When C₈H₈Cl₂O₄S (P1̄) is calculated with r2SCAN+rVV10, the modulus of rigidity (G) is 7.2 GPa, the Young's modulus (Y) is 18.4 GPa, the Poisson's ratio is 0.27, the mass density is 1.80 g/cc, the B is 12.4 GPa and the A^U is 1.4.
When UCa₄K₂Si₄O₁₆ (P1̄) is calculated with DFT (r2SCAN), the modulus of rigidity (G) is 38.5 GPa, the Young's modulus (Y) is 98.9 GPa, the Poisson's ratio is 0.28, the mass density is 3.59 g/cc, the B is 75.7 GPa and the A^U is 1.0.
We ran DFT (r2SCAN) on Co₂YLa (Pmc2₁) and found that its modulus of rigidity (G) is 20.3 GPa, its Young's modulus (Y) is 53.2 GPa, its Poisson's ratio is 0.31, its mass density is 6.22 g/cc, its B is 40.1 GPa and its A^U is 1.7.
We ran r2SCAN+rVV10 on CdAg₂GeTe₂Se₂ (C2) and found that its modulus of rigidity (G) is 13.3 GPa, its Young's modulus (Y) is 36.1 GPa, its Poisson's ratio is 0.36, its mass density is 5.92 g/cc, its B is 42.7 GPa and its A^U is 0.97.